Computed values

r²SCAN predicts that hexagonal RhMnGe (space group #189) has a spin polarization P at the Fermi energy of -29 %.